DFT results

[PET-OMat-S (machine-learned potential)] rhombohedral Hg4Zn3Se2Te5 (space group R3m): shear modulus (Hill average) = 16.11 GPa, Young's modulus (Hill average) = 42.43 GPa, elastic constant C11 = 61.79 GPa, elastic constant C12 = 26.76 GPa, elastic constant C13 = 24.02 GPa, elastic constant C33 = 74.60 GPa